* tetragonal Ta4N5 (space group I4/m): DFT (r2SCAN) conventional cell volume (Z = 2) 200.9 Å³
* hexagonal Sc2SbTe (space group P6_3/mmc): DFT (r2SCAN) conventional cell volume (8 atoms) 204.5 Å³